Crystal  Space group  Functional  Net magnetic moment [μB/formula unit]
BeCd3Te4  P-43m  HSEsol  0.00